PBE gives calcium bismuth niobium oxide (Ca2BiNbO6) in P4/mmm a volume of the conventional unit cell (Z = 1) of 153.6 Å³.
SevenNet-0 (machine-learned potential) predicts that the Fe-Co-Ni compound Fe2CoNi in Cm has a volume of the conventional unit cell (8 atoms) of 88.14 Å³.